melt-quenched amorphous SiBAlOx (Si:B:Al = 50:45:5) was studied in r²SCAN+rVV10 (remark: a learned potential made the glass; the cells have voids; this method failed its lab check; its conductivities tend to be low), where its thermal conductivity (Allen-Feldman, 100 K) equals 0.386 W/m·K, its thermal conductivity (Allen-Feldman, 150 K) equals 0.526 W/m·K, its thermal conductivity (Allen-Feldman, 200 K) equals 0.628 W/m·K, its thermal conductivity (Allen-Feldman, 250 K) equals 0.706 W/m·K, its thermal conductivity (Allen-Feldman, 400 K) equals 0.853 W/m·K and its thermal conductivity (Allen-Feldman, 500 K) equals 0.912 W/m·K.
beta-zinc diphosphide [P21/c] was studied in DFT (r2SCAN), where its heat capacity per unit mass at 300 K equals 0.506 J g⁻¹ K⁻¹.
tetragonal Rh2MnAl [P4/mmm] was studied in DFT (r2SCAN), where its net magnetization equals 1.09 μB per atom.
Within r²SCAN with HSE06 band edges, a V3Si/Si(111) Schottky junction, with segregated Ag (remark: this method failed its lab check) is found to have a ΦBn of 0.33 eV and a ΦBp of 0.79 eV.
Within r²SCAN+U, triclinic GeV2O6 [P-1] is found to have a bulk modulus of 153 GPa.
Within DFT (PBEsol), monoclinic CaBiS2Cl [C2/m] is found to have a static dielectric constant of 19.9.
The (10-10) surface of Ta2V3Si [P63/mmc] (ending in half a plane of Si over 2 V) was studied in DFT (r2SCAN), where its shift of the outer Si atoms toward the vacuum, relative to the slab midplane equals -0.29 Å.
orthorhombic Y3Ga3Al2 [Cmcm] was studied in DFT (r2SCAN), where its n(Al 3p) per atom summed over filled states equals 2.1 and its EF-referenced center of mass of the occupied Al 3p partial DOS equals -3.30 eV.
monoclinic FeRuO4 [P21/c] was studied in r²SCAN+U, where its density of states effective mass for electrons equals 6.7 m_e, its conduction-band effective DOS at 300 K equals 4.4e+20 cm⁻³, its ΔE to next CB (same spin) equals 0.18 eV, its effective mass (holes) equals 1.2 m_e, its hole density-of-states effective mass equals 1.3 m_e and its 300 K effective density of valence-band states NV equals 3.9e+19 cm⁻³.
Within r²SCAN with spin–orbit coupling, SrAg2GeSe2S2 [C2] is found to have a spin-orbit-induced spin splitting in the valence band of 0.00 meV, an energy separation of the spin-split conduction bands of 0.00 meV and a SOC-induced spin-splitting parameter α (conduction band) of 0.10 eV Å.
trigonal TaMoCu3Ni3 [P3m1] (2:2 superlattice) was studied in DFT (PBEsol), where its N(E) within ~0.4 eV of EF equals 0.984 states/eV per atom.
Oxygen-site sulfur in strontianite (strontium carbonate) [Pnma] (growth environment most conducive to this defect, lattice site 4c (0.1, 0.25, 0.59)) was studied in r²SCAN with HSE06 band edges (remark: further charges may be stable), where its ΔEf(q = 0) with the Fermi energy at the VBM equals 1.11 eV.
Within DFT (PBEsol), rhombohedral Al2PAs [R3m] is found to have a V/N of 21.7 Å3/atom.
Within HSE06 with spin–orbit coupling, the junction between Ge0.25Si0.75 and Ge0.96875Si0.03125, (001) orientation, at the in-plane lattice constant of Ge0.25Si0.75 is found to have a conduction band offset ΔEc (positive if lower in Ge0.25Si0.75) of 0.331 eV, a valence band offset ΔEv (positive if lower in Ge0.96875Si0.03125) of -0.748 eV, a calculated bandgap of Ge0.25Si0.75 of 1.020 eV and a calculated bandgap of Ge0.96875Si0.03125 of 0.603 eV.
Within DFT (r2SCAN), monoclinic Pd2Se [C2/c] is found to have an elastic tensor component C46 of -12.3 GPa.
triclinic C12H14I6N2 [P-1] was studied in r²SCAN with spin–orbit coupling, where its spin-orbit-induced spin splitting in the valence band equals 0.00 meV, its spin-splitting coefficient αVB equals 0.00 eV Å, its energy separation of the spin-split conduction bands equals 0.00 meV and its SOC-induced spin-splitting parameter α (conduction band) equals 0.00 eV Å.
N vacancy in Si2N2O [Cmc21] was studied in hybrid DFT (HSE06) (remark: v_N can rearrange into a lower defect; shallow levels aren't counted), where its lowest stable charge state equals -2 e.
LaCoZnGa2 [P4/mmm] was studied in DFT (r2SCAN), where its interband ε2 at 0.5 eV equals 35, its interband ε2 at 0.75 eV equals 36, its interband ε2 at 1 eV equals 28, its interband ε2 at 1.25 eV equals 26, its interband ε2 at 1.5 eV equals 22 and its interband ε2 at 2 eV equals 19.
The neutral titanium vacancy in tetragonal TiSi4C5 [I-4] (40-atom host supercell) was studied in DD-RSH-CAM (remark: doubtful: the moment doesn't fit the electron count, so bands are partly filled on this k-mesh), where its calculated widest DOS gap near the Fermi level EF equals 0.980 eV, its calculated highest occupied to lowest unoccupied eigenvalue gap equals 0.000 eV, its total spin magnetic moment of the cell equals 2.254 μB and its highest spin magnetic moment among all atomic sites equals 0.260 μB.
Within DFT (r2SCAN), trigonal YPt2O6 [P-31m] is found to have an electric field gradient Vzz at Y of -4.25 ×10²¹ V/m², a (Vxx − Vyy)/Vzz at the Y site of 0.00, an electric field gradient Vzz at O of -11.7 ×10²¹ V/m², a (Vxx − Vyy)/Vzz at the O site of 0.51, an O NQCC (absolute value) of 7.27 MHz and a highest zero-field quadrupole resonance frequency of the O nuclei of 2.08 MHz.
Within DFT (r2SCAN), Ti3NiIr2Zn2Al [Amm2] is found to have a worst-axis resistivity scaling figure of merit ρ0 × λ of 23.3 ×10⁻¹⁶ Ω m² and a transport spin polarization Pt of 10 %.
c-BN(100) with an orthorhombic CoB(210) overlayer was studied in r²SCAN+rVV10 with HSE06 band edges (remark: this method failed a lab check: a barrier's change between two metals on one substrate), where its ΦBn equals 3.88 eV and its ΦBp equals 1.92 eV.
tetragonal SrLaMg2 [P4/mmm] was studied in DFT (r2SCAN), where its plasma frequency ωp equals 2.86 eV, its root mean square (RMS) electron velocity on the Fermi surface equals 3.74 ×10⁵ m/s, its ρλ equals 23.8 ×10⁻¹⁶ Ω m², its smallest principal plasma frequency equals 1.96 eV, its largest principal value of ωp equals 3.22 eV and its figure of merit ρλ along the optimal transport axis equals 19.0 ×10⁻¹⁶ Ω m².
Holes in cubic NbRhGe [F-43m] was studied in r²SCAN with spin–orbit coupling (remark: The undoped crystal's own electrons and holes change the coefficient by 10 μV/K or more up to 10¹⁹ per cm³ at 900 K, and the second set's often at heavier doping and lower temperature too. Those values hang on the gap, and on giving electrons and holes the same relaxation time. HSE06 gives these bands a gap of 1.33 eV), where its maximum PF/τ at 300 K equals 42 ×10¹⁰ W/(m K² s), its maximum PF/τ at 600 K equals 120 ×10¹⁰ W/(m K² s) and its maximum PF/τ at 900 K equals 180 ×10¹⁰ W/(m K² s).